Computed values

1. zinc-blende boron nitride: the RPA on two polymorphs (on PBEsol's orbitals) RPA energy relative to the other polymorph -14 meV/atom